{"formula": "interface between a-B₀.₉Pr₀.₁O₁.₅ and gallium nitride", "xc": "r²SCAN", "remark": "a learned potential made the glass", "mass density of the insulator [g/cm³]": 2.251, "optical dielectric constant of the insulator": 2.210}